{"formula": "beta-SnS", "sg": "Cmcm, no. 63", "xc": "r²SCAN with spin–orbit coupling", "valence spin splitting [meV]": 0.00, "valence spin splitting coefficient α [eV Å]": 0.00, "conduction spin splitting [meV]": 0.00, "conduction spin splitting coefficient α [eV Å]": 0.00}
{"formula": "Ba3WO6", "sg": "Fm-3m, no. 225", "xc": "r²SCAN with spin–orbit coupling", "valence spin splitting [meV]": 0.00, "valence spin splitting coefficient α [eV Å]": 0.00, "conduction spin splitting [meV]": 0.00, "conduction spin splitting coefficient α [eV Å]": 0.00}
{"formula": "Ca6PN2I3", "sg": "C2/m, no. 12", "xc": "r²SCAN with spin–orbit coupling", "valence spin splitting [meV]": 0.00, "valence spin splitting coefficient α [eV Å]": 0.00, "conduction spin splitting [meV]": 0.00, "conduction spin splitting coefficient α [eV Å]": 0.00}
{"formula": "Sr2YInTe5", "sg": "Cmc2_1, no. 36", "xc": "r²SCAN with spin–orbit coupling", "valence spin splitting [meV]": 0.00, "valence spin splitting coefficient α [eV Å]": 0.09, "conduction spin splitting [meV]": 12, "conduction spin splitting coefficient α [eV Å]": 0.62}